Calculated properties

Crystal, Symmetry, Functional, Remark, Energy of mixing from Sb2SSe2 and As2SSe2 in the R-3m structure [meV/atom]
Sb3AsS2Se4, Cm, r2SCAN+rVV10+SOC, doubtful: the cell and its end members may not have kept one structure, 8.706